Computed values

Calculations on defect chalcopyrite HgGa2Te4 in I-4 with r²SCAN+rVV10 yield a density of 6.34 g/cm³, an energy above competing phases of -20 meV/atom and a cohesive energy of 2.75 eV/atom. Measurements on HgGa2Te4 (I-4) find a density of 6.42 g/cm³ (direct experimental density, not x-ray).